First-principles data

| Formula | Symmetry | Method | E_CNL − E_V [eV] |
|---|---|---|---|
| Mg₂ZnS₃ | Cc | an estimate of the branch point (r2SCAN+rVV10) | 2.15 |
| In₃AlN₄ | Cm | an estimate of the branch point (r2SCAN) | 1.45 |